Simulation summary

TaPt<sub>5</sub> (Cmmm) / DFT (PBEsol) / unit cell volume: 183.6 Å³ / number of atoms in the cell: 12
Hf<sub>4</sub>NiGaN<sub>2</sub> (P-6m2) / r2SCAN meta-GGA / conventional cell volume: 117.9 Å³ / number of formula units Z: 1
face-centered cubic Ru / DFT (PBEsol) / unit cell volume: 53.61 Å³ / number of atoms in the cell: 4 / volume per atom: 13.40 Å³
RhGa (P213) / PET-OMAD-S (machine-learned potential) / cell volume (Z = 4): 110.4 Å³
Na<sub>2</sub>ZnGe<sub>2</sub>S<sub>6</sub> (Cc) / r2SCAN meta-GGA / volume of the unit cell: 1026 Å³ / number of atoms in the cell: 44
Pb<sub>2</sub>ZrNbO<sub>6</sub> (R3m) / r2SCAN meta-GGA / volume of the conventional unit cell (hexagonal axes): 422.3 Å³ / number of formula units Z: 3
BiFeO<sub>3</sub> (Pcca) / r2SCAN+U / conventional cell volume: 286.8 Å³ / number of atoms in the cell: 20
Fr3HBr2 (P-3m1) / PET-MAD-S 1.6+D3(BJ) (machine-learned potential) / volume of the conventional unit cell (Z = 1): 252.2 Å³